DFT results

optB88-vdW predicts that ZnCd3S3Te (P3m1) has a volume of the unit cell (8 atoms) of 217.6 Å³.

DFT-r2SCAN gives Zn2Zr4O (C2/m) a volume of the conventional unit cell of 245.6 Å³ and a number of formula units Z of 2.

vdW-DF2 predicts that InCuS2 (P3m1) has a cell volume of 96.15 Å³ and a number of atoms in the cell of 4.

SevenNet-0 (machine-learned potential) gives Nb2ZrHfO8 (P-4m2) a volume of the conventional unit cell of 135.9 Å³ and a number of formula units Z of 1.

PET-OMAD-S (machine-learned potential) predicts that YAl2 (I4/mmm) has a unit cell volume of 122.8 Å³ and a number of atoms in the cell of 6.

HISS+SOC predicts that ZnSnBi2 (R3m) has a unit-cell volume (hexagonal axes, Z = 3) of 412.7 Å³ and a volume per atom of 34.39 Å³.

PBE0 gives ZnSr6Ba23O30 (P1) a unit cell volume (60 atoms) of 1213 Å³.

vdW-DF2 predicts that TlCs2Br3 (Immm) has a cell volume of 557.3 Å³ and a number of atoms in the cell of 12.